* ThOsH6 (R-3m), at 6 GPa: HSE06 hybrid DFT lowest Γ-point phonon frequency excluding acoustic modes (imaginary reported as negative) 78.58 cm-1
* PbCu₂O₃ (Cmmm), lattice parameters set to BaCu₂O₃ values: r2SCAN meta-GGA (remark: doubtful: a control may not isolate what it is meant to, or may not be quite as described) lowest Γ-point phonon frequency excluding acoustic modes (imaginary reported as negative) -188.4 cm-1
* C15 NbCo2 (Fd-3m): r2SCAN meta-GGA lowest Γ-point phonon frequency excluding acoustic modes (imaginary reported as negative) -77.67 cm-1
* MgBeGe2P4 (I-4): DFT (PBEsol) lowest Γ-point phonon frequency excluding acoustic modes (imaginary reported as negative) 107.5 cm-1